1. TiAu<sub>2</sub> [#139]: r2SCAN unit cell volume 101.4 Å³, number of formula units Z 2, volume per atom 16.90 Å³
2. PdAu<sub>2</sub>In<sub>3</sub> [#160]: PET-MAD-S 1.6 (machine-learned potential) unit cell volume (hexagonal axes) 399.3 Å³, number of formula units Z 3
3. Ca<sub>6</sub>Mg<sub>3</sub>Zn [#11]: r2SCAN unit cell volume 643.0 Å³, number of formula units Z 2, volume per atom 32.15 Å³
4. HfAg<sub>4</sub>Zn<sub>5</sub> [#123]: PBEsol volume of the unit cell (10 atoms) 155.9 Å³
5. In4AsP3 [Amm2]: r²SCAN+rVV10 volume of the unit cell (16 atoms) 418.1 Å³, volume per atom 26.13 Å³
6. CaCdSi [#216]: PBEsol volume of the conventional unit cell 286.5 Å³, number of atoms in the cell 12
7. RbKCu4Cl4I2 [Pm]: HSE06 volume of the conventional unit cell 338.4 Å³, number of formula units Z 1
8. RhCu<sub>2</sub> [#227]: optPBE-vdW volume of the conventional unit cell 309.3 Å³, number of formula units Z 8